Calculated properties

Calculations on CdI2-type HfSe<sub>2</sub> with optB88-vdW yield a unit cell volume of 76.92 Å³ and a number of formula units Z of 1.